Simulation summary

[HISS] DyAgCu4 in F-43m (remark: doubtful: the run may have ended in a false, metastable or unconverged electronic or spin state; other calculations of this phase find no net moment): net magnetic moment = 4.65 μB per formula unit
[rVV10] MoAu8 in I4/mmm (remark: another spin order may be lower): magnetic moment = 2.92 μB per formula unit
[PBEsol] Co3PdPt3 in R3 (remark: another spin order may be lower): magnetic moment = 6.84 μB/formula unit
[r2SCANh] GdIn3 in Pm-3m (remark: in its own antiferromagnetic order): net magnetic moment = 0.00 μB/formula unit
[HSE06] PbTiO3 (lead titanate) in Cmc2_1: magnetic moment per formula unit = 0.00 μB
[r2SCAN+D4] WTe2 in Pmn21: total spin moment per formula unit = 0.00 μB
[r2SCAN] LiCl (lithium chloride) in P6_3/mmc: magnetic moment = 0.00 μB/formula unit
[r2SCAN+rVV10] BaSn3S4 in R3m: net moment = 0.00 μB per formula unit
[r2SCAN+rVV10] RbAsO2 in Pbcm: magnetic moment = 0.00 μB per formula unit
[LDA] Ca2TaN3 in C2/m: magnetic moment per formula unit = 0.00 μB
[r2SCAN] Rb3Ba5TiNb2VO15(O2) in P1: net moment = 0.00 μB/formula unit
[PBEsol] Co3Pd3In2Sb2 in Pmm2 (remark: another spin order may be lower): magnetic moment = 2.36 μB per formula unit
[r2SCAN] C14 Laves phase TiFe2 in P6_3/mmc (remark: doubtful): net magnetic moment = 3.16 μB per formula unit
[r2SCAN+rVV10] Ca3Cu2Al2As4 in R-3m: total spin moment = 0.00 μB/formula unit
[r2SCAN] Cu2CoTi3S8 in R-3m: total magnetic moment = 0.91 μB/formula unit
[r2SCAN] Rb2LiAlF6 in R3: net magnetic moment = 0.00 μB/formula unit